hexagonal Zr4GaC3 [P63/mmc, hexagonal] by r²SCAN → second-order elastic constant C11 361 GPa, second-order elastic constant C12 86.6 GPa, second-order elastic constant C13 83.4 GPa, second-order elastic constant C33 294 GPa, second-order elastic constant C44 118 GPa
monoclinic RbBS3 [P21/c, monoclinic] by r²SCAN → second-order elastic constant C46 -0.5 GPa